r2SCAN gives C on O's site next to S on O's site in alpha-quartz SiO2 (P3221) (remark: C_O–S_O(-1) has rearranged away from the named sites) a transition level above valence band (0/-1) of 3.79 eV. Experiment gives unstrained HfO2 (phase not stated) a density of 10.2 g/cm³. r2SCAN predicts that cotunnite HfO₂ (-1% uniaxial strain along [010]) has a lattice constant a of 5.532 Å, a lattice constant b of 3.267 Å, a lattice constant c of 6.454 Å, a density of 11.99 g/cm³, a mean distance to the nearest neighbour of 2.128 Å and a shortest distance from Hf to its first shell of neighbours of 2.110 Å. r2SCAN predicts that VTiSiC3 (P3m1) (at 1.5 GPa) has a change in volume of -0.740 %. r2SCAN+rVV10 gives rhombohedral Bi₂SrAs₂ (R3̄m) a wavelength (dip in reflectance) of 680 nm and a reflectance (dip in reflectance) of 36 %. r2SCAN predicts that monoclinic CrCoTlSe₃ (P2₁/m) has an energy above hull of 18 meV/atom, a cohesive energy of 3.54 eV/atom, a density of 6.38 g/cm³ and a formation energy with spin-orbit coupling of -0.539 eV/atom. r2SCAN gives monoclinic GaSr₂AsN (P2₁/m) a mean Bader charge (Sr) of 1.41 e, a mean Bader charge (Ga) of 0.34 e, a mean Bader charge (As) of -1.36 e and a mean Bader charge (N) of -1.81 e. r2SCAN predicts that Pd6GaGe (I-42m) has an electrons per atom (filled shells, Pd 4d) of 9.3, a band centre from the Fermi level (filled shells, Pd 4d) of -2.79 eV, an electrons per atom (filled shells, Ga 4s) of 1.2, a band centre from the Fermi level (filled shells, Ga 4s) of -6.82 eV, an electrons per atom (filled shells, Ga 4p) of 2.0 and a band centre from the Fermi level (filled shells, Ga 4p) of -3.80 eV. HSE06 with spin–orbit coupling predicts that electrons in K3Cu3As2 (R-3m) has a Seebeck coefficient at 600 K (doping 1e+18 per cm³) of -612 μV/K, a Seebeck coefficient at 600 K (doping 1e+19 per cm³) of -414 μV/K, a Seebeck coefficient at 600 K (doping 1e+20 per cm³) of -226 μV/K and a Seebeck coefficient at 600 K (doping 1e+21 per cm³) of -84 μV/K. r2SCAN predicts that monoclinic SmKP₂S₆ (P2₁) (at 600 K) has a median free path (heat carriers) of 14 nm, a median speed (heat carriers) of 2.1 km/s and a median lifetime (heat carriers) of 6.1 ps. r2SCAN+U gives a (101̄1)-oriented hexagonal InFeO₃ surface (P6₃/mmc) (terminated by a half-occupied layer of O over a half-occupied layer of FeO, a half-occupied layer of In, a half-occupied layer of FeO, a half-occupied layer of O and In) a moment within spheres of topmost atoms (Fe) of 3.71 μB. r2SCAN+rVV10 predicts that monoclinic ThCaK₂Se₄ (P2/m) has a mean electron effective mass of 0.82 m_e. PBEsol predicts that hexagonal Ni₃SbSn₂ (P6/mmm) has a resistivity times mean free path, ρλ (in the basal plane) of 11.47 10⁻¹⁶ Ω m², a resistivity times mean free path, ρλ (along c) of 8.521 10⁻¹⁶ Ω m², a Poisson's ratio (Hill average) of 0.311, a longitudinal speed of sound in a polycrystal of 4.789 km/s, a transverse speed of sound in a polycrystal of 2.507 km/s and an elastic Debye temperature of 325.6 K.